r2SCAN+rVV10 predicts that NbRh3(100) [Pm-3m] on PbTiO3(100) [Pm-3m] has a shortest distance across the interface of 2.07 Å and a dipole-induced potential shift at the interface of 0.99 eV.

r2SCAN+rVV10 predicts that ZrSi(010) [Cmcm] on CaCd2P2(0001) [P-3m1] has a shortest distance across the interface of 2.30 Å and a dipole-induced potential shift at the interface of 0.789 eV.

r2SCAN+rVV10 predicts that InGaSb2(112) [P-4m2] [zincblende (110)] on Sr2In2O5(100) [Ima2] has a shortest distance across the interface of 1.80 Å and a dipole-induced potential shift at the interface of -0.38 eV.

r2SCAN+rVV10 predicts that Im-3m Li(100) on P21 HfZrO4(001) [ferroelectric hafnia (100)] has a shortest distance across the interface of 1.87 Å and a dipole-induced potential shift at the interface of -0.69 eV.

r2SCAN+rVV10 gives SiO2(101) [I-42d] on InF3(01-12) [R-3c], lattice match 2 a shortest distance across the interface of 1.59 Å.

r2SCAN+rVV10 predicts that CoSi2(110) [Fm-3m] on AlGaN2(100) [Pmc21] [wurtzite (11-20)] has a shortest distance across the interface of 1.80 Å and a dipole-induced potential shift at the interface of 1.13 eV.

r2SCAN+rVV10 predicts that ZrW2(110) [Fd-3m] on LaAlO3(10-14) [R-3c] has a shortest distance across the interface of 2.03 Å and a dipole-induced potential shift at the interface of 0.80 eV.

r2SCAN+rVV10 gives Cu3Sn(001) [Pmmn] on CsICl2(01-12) [R-3m] a shortest distance across the interface of 2.39 Å and a dipole-induced potential shift at the interface of -0.757 eV.